{"formula": "Cu2HgSnTe4", "sg": "I-4", "xc": "r2SCAN+rVV10", "unit cell volume (16 atoms) [Å³]": 475.2}
{"formula": "Mo1 W6", "sg": "R-3", "xc": "GFN1-xTB (tight binding)", "cell volume V (hexagonal axes, Z = 3) [Å³]": 362.2}
{"formula": "Hf2 Se6 Sn1", "sg": "R-3", "xc": "r2SCAN+D3(BJ)", "unit cell volume (hexagonal axes) [Å³]": 696.6, "number of formula units Z": 3, "volume per atom [Å³]": 25.80}
{"formula": "O6 Pb2 Sn1 Ti1", "sg": "P4mm", "xc": "LDA", "cell volume V [Å³]": 126.8, "number of atoms in the cell": 10, "volume per atom [Å³]": 12.68}
{"formula": "O1 S1 Zr1", "sg": "P2_13", "xc": "PBE", "volume of the unit cell (12 atoms) [Å³]": 189.5, "volume per atom [Å³]": 15.79}
{"formula": "Hf1 Nb1 O4", "sg": "P-4m2", "xc": "SevenNet-l3i5 (machine-learned potential)", "unit-cell volume (6 atoms) [Å³]": 67.79}
{"formula": "La2YLuO6", "sg": "P3m1", "xc": "PBE", "unit cell volume (Z = 1) [Å³]": 148.8, "volume per atom [Å³]": 14.88}
{"formula": "N2 Sn1 Zn1", "sg": "P3m1", "xc": "PBE+D3(BJ)", "cell volume V (4 atoms) [Å³]": 54.53}
{"formula": "Ga4 O8 V1", "sg": "C2/m", "xc": "HSE06", "unit-cell volume [Å³]": 285.7, "number of formula units Z": 2, "volume per atom [Å³]": 10.99}
{"formula": "Ir1 Ru2 V3", "sg": "C2/m", "xc": "r2SCAN", "cell volume [Å³]": 162.6, "number of formula units Z": 2}
{"formula": "Ti3Pd", "sg": "Pm-3n", "xc": "EAM (force field)", "cell volume V [Å³]": 140.5, "number of formula units Z": 2, "volume per atom [Å³]": 17.56}
{"formula": "Au2 P1 Sr1", "sg": "I-4m2", "xc": "SevenNet-0 (machine-learned potential)", "unit-cell volume (8 atoms) [Å³]": 194.2}
{"formula": "Nb3V2Ge", "sg": "Cmmm", "xc": "r2SCAN", "unit cell volume (Z = 2) [Å³]": 190.8}
{"formula": "Ge2 Sb2 Se2 Te3", "sg": "Cm", "xc": "PBEsol", "volume of the conventional unit cell [Å³]": 507.3, "number of atoms in the cell": 18, "volume per atom [Å³]": 28.18}
{"formula": "C1 Sc3", "sg": "R-3m", "xc": "r2SCAN", "unit cell volume (hexagonal axes) [Å³]": 238.7, "number of formula units Z": 3}
{"formula": "Al4GaNAs4", "sg": "I-4", "xc": "GFN1-xTB (tight binding)", "volume of the conventional unit cell [Å³]": 388.8, "number of atoms in the cell": 20}
{"formula": "Cl3 K1", "sg": "C2/m", "xc": "r2SCAN", "unit cell volume (8 atoms) [Å³]": 271.9}
{"formula": "Gd4 Mo1 O24 Sc4 W3", "sg": "P1", "xc": "r2SCAN", "volume of the unit cell [Å³]": 443.9, "number of atoms in the cell": 36}
{"formula": "Hf5 Se9 Te1", "sg": "P3m1", "xc": "r2SCAN+D3(BJ)", "volume of the conventional unit cell (15 atoms) [Å³]": 384.2, "volume per atom [Å³]": 25.61}
{"formula": "Ga2 In1 La1 Zn1", "sg": "Imm2", "xc": "PET-OMAD-S (machine-learned potential)", "cell volume [Å³]": 208.3, "number of formula units Z": 2}
{"formula": "Al1 Pt4 Sc2 Si1", "sg": "Amm2", "xc": "r2SCAN", "unit cell volume [Å³]": 257.8, "number of formula units Z": 2}
{"formula": "In16 Pb1 S16 Se7", "sg": "Cmm2", "xc": "HSEsol", "cell volume (80 atoms) [Å³]": 2394}
{"formula": "I4 Pu1 Ti1", "sg": "C2/m", "xc": "r2SCAN+U+rVV10", "unit cell volume (12 atoms) [Å³]": 452.4, "volume per atom [Å³]": 37.70}
{"formula": "As1 Co3 Mg2", "sg": "R-3m", "xc": "HSE06", "remark": "doubtful", "unit-cell volume (hexagonal axes, Z = 3) [Å³]": 263.4}